Simulation summary

According to r2SCAN+rVV10 with HSE06 band edges, interstitial H in beta-SnS (Cmcm) (remark: further charges may be stable; By its imaginary polar vibration the perfect crystal would distort at 0 K, and these numbers are for the undistorted form) has a transition level ε(+1/-1) measured down from the CBM of 0.00 eV.
At the HSE06 level, a substitutional chlorine impurity at the oxygen site (Cl_O) in anatase (TiO₂) (remark: further charges may be stable) shows a transition level ε(+1/0) measured down from the CBM of 0.00 eV.
At the r2SCAN with HSE06 band edges level, N on O's site in CaGaO(BO3) (Ccc2) (site 8d at 0.2 0.36 0.32) shows a transition level ε(+3/+2) measured down from the CBM of 5.29 eV, a transition level ε(0/-1) measured from the VBM of 2.92 eV and a transition level ε(0/-1) measured down from the CBM of 2.94 eV.
At the r2SCAN+rVV10 with HSE06 band edges level, Sb on Se's site in Mg2P2Se6 (R-3) shows a transition level ε(+1/0) measured down from the CBM of 2.34 eV, a transition level ε(0/-1) measured from the VBM of 1.47 eV and a transition level ε(0/-1) measured down from the CBM of 1.54 eV.
At the r2SCAN with HSE06 band edges level, a nitrogen-on-fluorine antisite (N_F) in Sr₂BN₂F (Pnma, #62) (remark: further charges may be stable) shows a transition level ε(+3/+1) measured down from the CBM of 3.69 eV, a transition level ε(+1/0) measured from the VBM of 1.29 eV, a transition level ε(+1/0) measured down from the CBM of 2.45 eV, a transition level ε(-1/-2) measured from the VBM of 2.56 eV and a transition level ε(-1/-2) measured down from the CBM of 1.18 eV.